First-principles data

When AgIn3 (space group Pmmn) is calculated with r2SCAN, the ΔH_f is 0.02 eV/atom. We ran r2SCAN+rVV10 on rhombohedral Rb4Sc3PuTe8 (space group No. 166) and found that its energy above the ground-state hull is 10 meV/atom, its E_coh is 3.94 eV/atom, its ρ is 5.18 g/cc and its formation energy per atom including spin-orbit coupling is -1.447 eV/atom. When monoclinic BiSb3S4Te2 (space group No. 8) (+1% uniaxial strain parallel to [010]) is calculated with HSE06+D3(BJ), the calculated smallest direct gap is 0.940 eV. We ran HSE06 on Na on Mg's site next to Ti on Mg's site in MgO (space group Fm-3m) and found that its total magnetisation (charge state +1) is 0 Bohr magnetons, its total magnetisation (charge state 0) is 1 Bohr magnetons and its total magnetisation (charge state -1) is 2 Bohr magnetons. We ran r2SCAN on tetragonal Zr2Pt2AlSb (space group No. 122) (remark: signs depend on the cell's orientation) and found that its d14 coefficient for second-harmonic generation is 42.4 pm/V. When iodine at the selenium position (ISe) in monoclinic SrTeSe2 (space group No. 6) (2c position, (x, y, z) = (-0.01, 0.25, 0.65)) is calculated with DD-RSH-CAM, the trap level E_t − E_v (+/0) is 0.97 eV and the trap depth E_c − E_t (+/0) is 0.00 eV. We ran r2SCAN on tetragonal CaFeAsF (for T = 600 K) and found that its median group velocity of heat-carrying phonons along the direction of highest thermal conductivity is 1.8 km/s and its median relaxation time τ of the heat carriers in the direction of maximum thermal conductivity is 3.3 ps. When monoclinic Yb2GaAsO6 (space group No. 12) is calculated with HSE06, the largest absolute integrated magnetization in any Yb atomic sphere is 0.27 Bohr magnetons. We ran r2SCAN on the (10-1) surface of KMgPO4 (space group P21) and found that its γ_surf is 0.62 J/m^2. When monoclinic Y2RuSn2 (space group No. 12) is calculated with r2SCAN, the 4d-projected electron count per Y site in the occupied bands is 2.0, the occupied Y 4d band centre relative to E_F is -2.04 eV, the 4d-projected electron count per Ru site in the occupied bands is 7.6, the occupied Ru 4d band centre relative to E_F is -1.77 eV, the 5s-projected electron count per Sn site in the occupied bands is 1.3 and the occupied Sn 5s band centre relative to E_F is -7.75 eV. We ran r2SCAN on monoclinic Hf2ZrPd4P4 (space group No. 6) and found that its 44 component of the elastic stiffness tensor in Voigt notation is 74.5 GPa, its 55 component of the elastic stiffness tensor in Voigt notation is 59.9 GPa, its 66 component of the elastic stiffness tensor in Voigt notation is 90.4 GPa, its 15 component of the elastic stiffness tensor in Voigt notation is 2.6 GPa, its 25 component of the elastic stiffness tensor in Voigt notation is -4.1 GPa and its 35 component of the elastic stiffness tensor in Voigt notation is 9.6 GPa. We ran r2SCAN+U on monoclinic RbMnF4 (space group No. 14) (for T = 300 K) and found that its median mean free path of heat carriers is 2.3 nm, its median v_g (heat carriers) is 1.9 km/s and its median relaxation time of heat-carrying phonons is 1.5 ps.